Calculated properties

HSE06, with r²SCAN's spin-orbit correction gives CuZn2InSe4 [I-42m] (light: 638, lifetime: 1, gap: HSE06, bands: semilocal, hole mobility: 5.7) (remark: with an input set by hand) a computed energy gap of the cell's light-absorbing material of 1.42 eV.